DFT results

With PBEsol, we obtain for HfPbSiGeO8 (space group Imm2, #44) a cell volume (24 atoms) of 260.5 Å³.

Calculations on Sc2CoZn4Pb4 (space group Pmm2, #25) with PBE yield a cell volume (11 atoms) of 232.0 Å³.

Calculations on Ba2SrIn2O6 (space group C2/c, #15) with HSE06 yield a volume of the conventional unit cell of 705.8 Å³ and a number of formula units Z of 4.

Calculations on MnFeB2 (space group Amm2, #38) with r²SCAN yield a unit cell volume of 66.48 Å³, a number of formula units Z of 2 and a volume per atom of 8.310 Å³.

Calculations on Rb2MgI4 (space group I4/mmm, #139) with HSE06 yield a cell volume V (Z = 2) of 621.1 Å³.

Calculations on Ti4InAlC2 (space group P-6m2, #187) with PET-OMAD-S (machine-learned potential) yield a cell volume (8 atoms) of 113.1 Å³ and a volume per atom of 14.14 Å³.

With MACE-MPA-0 (machine-learned potential), we obtain for Ni3In4 (space group C2/m, #12) a unit-cell volume of 259.5 Å³ and a number of formula units Z of 2.

Calculations on TaTiRu2 (space group P4/mmm) with PBEsol yield a conventional cell volume of 59.48 Å³ and a number of atoms in the cell of 4.

Calculations on Ru3Pt2Ag (space group Cm, #8) with PBEsol yield a cell volume V (Z = 2) of 172.8 Å³ and a volume per atom of 14.40 Å³.

With HSE06, we obtain for B2 TiRu (space group Pm-3m) a cell volume V of 28.49 Å³ and a number of atoms in the cell of 2.

Calculations on NiIn2 (space group Fm-3m) with PBEsol yield a unit cell volume (Z = 4) of 230.2 Å³ and a volume per atom of 19.18 Å³.

Calculations on ScVIr2 (space group I4/mmm, #139) with PBE yield a volume of the conventional unit cell of 124.0 Å³, a number of atoms in the cell of 8 and a volume per atom of 15.50 Å³.

With r²SCAN, we obtain for LiCu2O3 (space group I-4m2) a cell volume (12 atoms) of 121.6 Å³.

Calculations on CaFe2O4 (space group P2_1, #4) with r2SCAN+U yield a conventional cell volume (28 atoms) of 389.8 Å³.

With SevenNet-l3i5 (machine-learned potential), we obtain for Sr2Ti2Sb2OF2 (space group I4/mmm, #139) a volume of the unit cell of 362.2 Å³, a number of atoms in the cell of 18 and a volume per atom of 20.12 Å³.

With LDA, we obtain for WNbS3Se (space group P3m1, #156) a unit cell volume (Z = 1) of 109.7 Å³ and a volume per atom of 18.29 Å³.